rev-vdW-DF2 run on Hf₃Se₂Br₆ [P2/m] finished: net magnetic moment = 0.00 μB/formula unit
r2SCAN run on Ni₆Ga₂N [P4/mmm] finished: total magnetic moment per formula unit = 0.27 μB
HSE06 run on lanthanum strontium aluminate (SrLaAlO₄) [I4mm] finished: net magnetic moment = 0.00 μB/formula unit
r2SCAN run on Sc₂CuAl [Amm2] finished: net moment per formula unit = 0.54 μB
r2SCAN run on PtTcF8 [C2] finished: magnetic moment per formula unit = 0.00 μB
r2SCAN run on vacancy-ordered double perovskite rubidium chloroplatinate finished: total magnetic moment per formula unit = 0.00 μB
PBE+U run on GdCuAl₂ [R3̄m] finished: total spin moment per formula unit = 7.58 μB
rev-vdW-DF2 run on AsTeSe₂ [P1] finished: net magnetic moment = 0.00 μB per formula unit
r2SCAN run on LaIrPt₂Si [P4mm] finished: total magnetic moment = 0.00 μB/formula unit
r2SCAN run on Pd₄AsS₇ [P1] finished: total magnetic moment = 0.00 μB per formula unit
r2SCAN run on Y₂ScFe₆Os₃B₆ [R3̄m] finished: magnetic moment = 11.80 μB per formula unit
r2SCAN+rVV10 run on UTaC₂ [I4₁/amd] finished: net magnetic moment = 0.00 μB per formula unit
HSE06 run on Pt₈Ni₂ZnHg [I4/mmm] (remark: another spin order may be lower) finished: total magnetic moment per formula unit = 3.62 μB
r2SCAN run on Cr₂WO₆ [P3̄1m] finished: total magnetic moment per formula unit = 0.00 μB
r2SCAN+D4 run on GaPH₃Cl₃ [P6₃mc] finished: total spin moment per formula unit = 0.00 μB
r2SCAN run on FeAu(CN)₃ [P1̄] finished: magnetic moment per formula unit = 0.00 μB
HSE06 run on Cs₂NaFeClF₅ [I4mm] (remark: another spin order may be lower) finished: total spin moment = 5.0 μB/formula unit
r2SCAN+U run on VReCl₆ [P3̄1m] finished: net moment = 0.00 μB/formula unit
r2SCAN run on Cs₃Mg₂MnF₉ [P6₃/mmc] (remark: another spin order may be lower) finished: magnetic moment = 5.00 μB per formula unit
r2SCAN run on Rh₂IrO₆ [P2₁/c] (remark: the magnetic order is undecided) finished: total magnetic moment per formula unit = 0.74 μB
MS-B86bl run on TiMnSn₂O₈ [Immm] (remark: another spin order may be lower) finished: magnetic moment = 3.0 μB/formula unit
r2SCAN+rVV10 run on YGaS [P4/nmm] finished: net moment = 0.00 μB/formula unit
rVV10 run on MnPd₃ [R3̄m] (remark: another spin order may be lower) finished: net magnetisation per formula unit = 4.55 μB
r2SCAN run on SrPbTi2O6 [I4mm] finished: magnetic moment = 0.00 μB per formula unit
PBE run on CeNi₂Al₃ [P6/mmm] finished: magnetic moment = 0.00 μB per formula unit
PBEsol run on Ba2Zr2V3O12 [R-3] (remark: another spin order may be lower) finished: net magnetisation per formula unit = 3.00 μB
HISS run on Mn4Pd8MgZnBi2 [C2/m] (remark: another spin order may be lower) finished: total spin moment = 19.13 μB/formula unit
PBEsol run on Ra₂TeO₅ [Pnma] finished: magnetic moment = 0.00 μB/formula unit
r2SCAN run on rock-salt chromium(III) nitride (remark: not the ground state) finished: total magnetic moment = 2.94 μB per formula unit
PBEsol run on EuMn₂P₂ [P3̄m1] (remark: other calculations of this phase find no net moment) finished: magnetic moment per formula unit = 10.37 μB
r2SCAN run on Sc2AsP [R-3m] finished: total magnetic moment = 0.00 μB per formula unit
r2SCAN run on TcFe5Ga4 [Pmmm] finished: magnetic moment = 0.00 μB/formula unit